With r2SCAN with spin–orbit coupling, we obtain for In2TeS4 (space group I4/m) a valence-band spin-splitting energy of 0.00 meV, a k-linear spin-splitting coefficient of the valence band of 0.00 eV Å, a conduction band spin-splitting energy of 0.00 meV and a k-linear conduction-band spin-splitting coefficient of 0.00 eV Å. With r2SCAN with spin–orbit coupling, we obtain for Cs$_{6}$Au$_{2}$H$_{3}$Cl (space group No. 12) a valence-band spin-splitting energy of 0.00 meV, a k-linear spin-splitting coefficient of the valence band of 0.00 eV Å, a conduction band spin-splitting energy of 0.00 meV and a k-linear conduction-band spin-splitting coefficient of 0.00 eV Å. Calculations on K$_{4}$Au$_{2}$SbP (space group No. 38) with r2SCAN with spin–orbit coupling yield a valence-band spin-splitting energy of 0.00 meV, a conduction band spin-splitting energy of 7 meV and a k-linear conduction-band spin-splitting coefficient of 0.35 eV Å. With r2SCAN with spin–orbit coupling, we obtain for FeSeS (space group No. 10) a valence-band spin-splitting energy of 0.00 meV, a k-linear spin-splitting coefficient of the valence band of 0.00 eV Å, a conduction band spin-splitting energy of 0.00 meV and a k-linear conduction-band spin-splitting coefficient of 0.00 eV Å. With r2SCAN with spin–orbit coupling, we obtain for BaSrF$_{4}$ (space group No. 123) a valence-band spin-splitting energy of 0.00 meV, a k-linear spin-splitting coefficient of the valence band of 0.00 eV Å, a conduction band spin-splitting energy of 0.00 meV and a k-linear conduction-band spin-splitting coefficient of 0.00 eV Å. Calculations on Ag$_{2}$HfAs$_{2}$O$_{6}$ (space group No. 12) with r2SCAN with spin–orbit coupling yield a valence-band spin-splitting energy of 0.00 meV, a k-linear spin-splitting coefficient of the valence band of 0.00 eV Å, a conduction band spin-splitting energy of 0.00 meV and a k-linear conduction-band spin-splitting coefficient of 0.00 eV Å. Calculations on BaPb2SnBr8 (space group P2/m) with r2SCAN with spin–orbit coupling yield a valence-band spin-splitting energy of 0.00 meV, a k-linear spin-splitting coefficient of the valence band of 0.00 eV Å, a conduction band spin-splitting energy of 0.00 meV and a k-linear conduction-band spin-splitting coefficient of 0.00 eV Å. Calculations on C$_{14}$H$_{8}$N$_{6}$S$_{2}$ (space group No. 2) with r2SCAN with spin–orbit coupling yield a valence-band spin-splitting energy of 0.00 meV, a k-linear spin-splitting coefficient of the valence band of 0.00 eV Å, a conduction band spin-splitting energy of 0.00 meV and a k-linear conduction-band spin-splitting coefficient of 0.00 eV Å. Calculations on AgGa$_{5}$S$_{8}$ (space group No. 111) with r2SCAN with spin–orbit coupling yield a valence-band spin-splitting energy of 0.00 meV and a conduction band spin-splitting energy of 0.00 meV. Calculations on RbSO2F (space group P21/m) with r2SCAN with spin–orbit coupling yield a valence-band spin-splitting energy of 0.00 meV, a k-linear spin-splitting coefficient of the valence band of 0.00 eV Å, a conduction band spin-splitting energy of 0.00 meV and a k-linear conduction-band spin-splitting coefficient of 0.00 eV Å. With r2SCAN with spin–orbit coupling, we obtain for SrPb2CdCl8 (space group P2/m) a valence-band spin-splitting energy of 0.00 meV, a k-linear spin-splitting coefficient of the valence band of 0.00 eV Å, a conduction band spin-splitting energy of 0.00 meV and a k-linear conduction-band spin-splitting coefficient of 0.00 eV Å. Calculations on Sr$_{2}$CdP$_{2}$ (space group No. 36) with r2SCAN with spin–orbit coupling yield a valence-band spin-splitting energy of 0.00 meV and a conduction band spin-splitting energy of 0.00 meV.